{"formula": "Ag2SnGeS4", "sg": "Pmn21", "xc": "DFT-r2SCAN", "max. longitudinal piezo coefficient e [C m⁻²]": 0.44, "absolute value of the hydrostatic piezoelectric charge coefficient [pC/N]": 2.4, "(k_t²)_max [%]": 2.6, "maximum effective transverse piezoelectric coefficient e31,f [C m⁻²]": 0.47, "highest piezoelectric harvester figure of merit [GPa]": 2.5}
{"formula": "Zr₃O₃N₂", "sg": "Cm, #8", "xc": "DFT-r2SCAN", "max. longitudinal piezo coefficient e [C m⁻²]": 0.30, "max. longitudinal piezo coefficient d [pC/N]": 2.2, "largest shear piezoelectric strain coefficient [pC/N]": 4.3, "absolute value of the hydrostatic piezoelectric charge coefficient [pC/N]": 1.3, "largest longitudinal piezoelectric voltage constant [mV m/N]": 14.0, "(k_t²)_max [%]": 0.2}
{"formula": "La₂Hf₂O₇", "sg": "P2₁, #4", "xc": "DFT-r2SCAN", "max. longitudinal piezo coefficient e [C m⁻²]": 1.99, "absolute value of the hydrostatic piezoelectric charge coefficient [pC/N]": 6.5, "largest longitudinal piezoelectric voltage constant [mV m/N]": 83.3}
{"formula": "sulvanite-type Cu₃TaS₄", "xc": "DFT-r2SCAN", "max. longitudinal piezo coefficient e [C m⁻²]": 0.11, "max. longitudinal piezo coefficient d [pC/N]": 2.9, "largest shear piezoelectric strain coefficient [pC/N]": 5.0, "absolute value of the hydrostatic piezoelectric charge coefficient [pC/N]": 0.0, "largest longitudinal piezoelectric voltage constant [mV m/N]": 52.8, "(k_t²)_max [%]": 0.4}
{"formula": "hexagonal LiIO₃", "xc": "DFT-r2SCAN", "max. longitudinal piezo coefficient e [C m⁻²]": 1.37, "max. longitudinal piezo coefficient d [pC/N]": 27.9, "largest shear piezoelectric strain coefficient [pC/N]": 55.8, "absolute value of the hydrostatic piezoelectric charge coefficient [pC/N]": 28.2, "largest longitudinal piezoelectric voltage constant [mV m/N]": 268, "(k_t²)_max [%]": 35.2}
{"formula": "wurtzite BeTe", "sg": "P6₃mc, #186", "xc": "DFT-r2SCAN", "max. longitudinal piezo coefficient e [C m⁻²]": 0.37, "max. longitudinal piezo coefficient d [pC/N]": 3.0, "largest shear piezoelectric strain coefficient [pC/N]": 3.9, "absolute value of the hydrostatic piezoelectric charge coefficient [pC/N]": 0.5, "largest longitudinal piezoelectric voltage constant [mV m/N]": 40.2, "(k_t²)_max [%]": 1.3}
{"formula": "ScNbPt₂Sn₂", "sg": "Pmn2₁, #31", "xc": "DFT-r2SCAN", "max. longitudinal piezo coefficient e [C m⁻²]": 0.19, "max. longitudinal piezo coefficient d [pC/N]": 1.3, "largest shear piezoelectric strain coefficient [pC/N]": 2.4, "absolute value of the hydrostatic piezoelectric charge coefficient [pC/N]": 0.1, "largest longitudinal piezoelectric voltage constant [mV m/N]": 6.5, "(k_t²)_max [%]": 0.1}
{"formula": "Hg3AsS4Cl", "sg": "P63mc", "xc": "DFT-r2SCAN", "max. longitudinal piezo coefficient e [C m⁻²]": 0.26, "max. longitudinal piezo coefficient d [pC/N]": 12.7, "largest shear piezoelectric strain coefficient [pC/N]": 9.6, "absolute value of the hydrostatic piezoelectric charge coefficient [pC/N]": 11.1, "largest longitudinal piezoelectric voltage constant [mV m/N]": 153, "(k_t²)_max [%]": 3.7}
{"formula": "AgGaTeS", "sg": "Cc", "xc": "r2SCAN+rVV10 and r2SCAN", "max. longitudinal piezo coefficient e [C m⁻²]": 0.20, "max. longitudinal piezo coefficient d [pC/N]": 4.3, "largest shear piezoelectric strain coefficient [pC/N]": 11.5, "absolute value of the hydrostatic piezoelectric charge coefficient [pC/N]": 0.7, "largest longitudinal piezoelectric voltage constant [mV m/N]": 43.6, "(k_t²)_max [%]": 0.4}
{"formula": "Zr3Pd4Sb4", "sg": "I-42m", "xc": "DFT-r2SCAN", "max. longitudinal piezo coefficient e [C m⁻²]": 0.09, "max. longitudinal piezo coefficient d [pC/N]": 0.8, "largest shear piezoelectric strain coefficient [pC/N]": 1.5, "absolute value of the hydrostatic piezoelectric charge coefficient [pC/N]": 0.0, "largest longitudinal piezoelectric voltage constant [mV m/N]": 4.7, "(k_t²)_max [%]": 0.0}
{"formula": "AlVSbO₆", "sg": "P4₂nm, #102", "xc": "r2SCAN+U and HSE06", "max. longitudinal piezo coefficient e [C m⁻²]": 0.27, "max. longitudinal piezo coefficient d [pC/N]": 0.7, "largest shear piezoelectric strain coefficient [pC/N]": 1.3, "absolute value of the hydrostatic piezoelectric charge coefficient [pC/N]": 0.3, "largest longitudinal piezoelectric voltage constant [mV m/N]": 4.9, "(k_t²)_max [%]": 0.1}
{"formula": "epsilon-VO(PO₄)", "sg": "Cc, #9", "xc": "DFT-r2SCAN", "max. longitudinal piezo coefficient e [C m⁻²]": 1.10, "max. longitudinal piezo coefficient d [pC/N]": 20.4, "largest shear piezoelectric strain coefficient [pC/N]": 17.8, "absolute value of the hydrostatic piezoelectric charge coefficient [pC/N]": 15.3, "largest longitudinal piezoelectric voltage constant [mV m/N]": 196, "(k_t²)_max [%]": 19.2}
{"formula": "CaB2C6", "sg": "Fmm2", "xc": "DFT-r2SCAN", "max. longitudinal piezo coefficient e [C m⁻²]": 1.03, "max. longitudinal piezo coefficient d [pC/N]": 1.8, "largest shear piezoelectric strain coefficient [pC/N]": 3.1, "absolute value of the hydrostatic piezoelectric charge coefficient [pC/N]": 1.7, "largest longitudinal piezoelectric voltage constant [mV m/N]": 12.2, "(k_t²)_max [%]": 1.1}
{"formula": "Al₂Si₂O₅(OH)₄", "sg": "P1, #1", "xc": "r2SCAN+rVV10 and r2SCAN", "max. longitudinal piezo coefficient e [C m⁻²]": 0.77, "absolute value of the hydrostatic piezoelectric charge coefficient [pC/N]": 5.2, "(k_t²)_max [%]": 10.5, "maximum effective transverse piezoelectric coefficient e31,f [C m⁻²]": 0.67}
{"formula": "BiSbTe₂S", "sg": "R3m, #160", "xc": "r2SCAN+rVV10 and r2SCAN", "max. longitudinal piezo coefficient e [C m⁻²]": 0.25, "max. longitudinal piezo coefficient d [pC/N]": 7.7, "absolute value of the hydrostatic piezoelectric charge coefficient [pC/N]": 4.5, "largest longitudinal piezoelectric voltage constant [mV m/N]": 41.9, "(k_t²)_max [%]": 0.6, "maximum thickness-shear electromechanical coupling coefficient k² [%]": 0.3}